Calculated properties

- NiO4F2 [Pca2_1]: r²SCAN+rVV10 and HSE06 (remark: signs depend on the cell's orientation) piezoelectric stress coefficient e15 -0.02 C/m², piezoelectric stress coefficient e24 0.01 C/m², piezoelectric stress coefficient e31 0.01 C/m², piezoelectric stress coefficient e32 -0.01 C/m², piezoelectric stress coefficient e33 0.10 C/m²
- thallium zinc phosphate [P2_1]: r²SCAN (remark: signs depend on the cell's orientation) piezoelectric stress coefficient e14 0.03 C/m², piezoelectric stress coefficient e16 -0.16 C/m², piezoelectric stress coefficient e21 0.23 C/m², piezoelectric stress coefficient e22 0.50 C/m², piezoelectric stress coefficient e23 -0.07 C/m², piezoelectric stress coefficient e25 0.05 C/m²
- SnCo4S8 [F-43m]: r²SCAN (remark: signs depend on the cell's orientation) piezoelectric stress coefficient e14 0.05 C/m²
- kurgantaite (SrCaB5O9Cl·H2O): r²SCAN (remark: signs depend on the cell's orientation) piezoelectric stress coefficient e11 -0.31 C/m², piezoelectric stress coefficient e12 -0.03 C/m², piezoelectric stress coefficient e13 -0.24 C/m², piezoelectric stress coefficient e14 -0.16 C/m², piezoelectric stress coefficient e15 -0.06 C/m², piezoelectric stress coefficient e16 0.13 C/m²
- gallium(II) oxide [P4_12_12]: r²SCAN (remark: signs depend on the cell's orientation) piezoelectric stress coefficient e14 -0.11 C/m²
- HgCuAgSiS4 [I-4]: r²SCAN (remark: signs depend on the cell's orientation) piezoelectric stress coefficient e14 0.57 C/m², piezoelectric stress coefficient e15 -0.15 C/m², piezoelectric stress coefficient e31 -0.05 C/m², piezoelectric stress coefficient e36 0.03 C/m²
- InSe3 [P1]: r²SCAN+rVV10 and r²SCAN (remark: signs depend on the cell's orientation) piezoelectric stress coefficient e11 0.14 C/m², piezoelectric stress coefficient e12 -0.18 C/m², piezoelectric stress coefficient e13 -0.61 C/m², piezoelectric stress coefficient e14 -0.19 C/m², piezoelectric stress coefficient e15 0.01 C/m², piezoelectric stress coefficient e16 0.01 C/m²
- C6H15BrN3NaO3 [P31c]: r²SCAN+rVV10 and r²SCAN (remark: signs depend on the cell's orientation) piezoelectric stress coefficient e11 0.00 C/m², piezoelectric stress coefficient e15 -0.03 C/m², piezoelectric stress coefficient e31 0.01 C/m², piezoelectric stress coefficient e33 0.00 C/m²
- SnMgAg2Se4 [I-4]: r²SCAN+rVV10 and r²SCAN (remark: signs depend on the cell's orientation) piezoelectric stress coefficient e14 0.33 C/m², piezoelectric stress coefficient e15 -0.03 C/m², piezoelectric stress coefficient e31 -0.01 C/m², piezoelectric stress coefficient e36 0.19 C/m²
- Zn2HgSe3 [Cc]: r²SCAN+rVV10 and r²SCAN (remark: signs depend on the cell's orientation) piezoelectric stress coefficient e11 -0.17 C/m², piezoelectric stress coefficient e12 0.17 C/m², piezoelectric stress coefficient e13 -0.02 C/m², piezoelectric stress coefficient e15 -0.12 C/m², piezoelectric stress coefficient e24 -0.14 C/m², piezoelectric stress coefficient e26 0.17 C/m²
- beta-Hg3K2Ge2S8: r²SCAN+rVV10 and r²SCAN (remark: signs depend on the cell's orientation) piezoelectric stress coefficient e34 0.10 C/m², piezoelectric stress coefficient e36 0.03 C/m²
- inverse spinel nickel gallium oxide [P4_122]: r²SCAN+U and PBEsol+U (remark: signs depend on the cell's orientation) piezoelectric stress coefficient e14 0.00 C/m²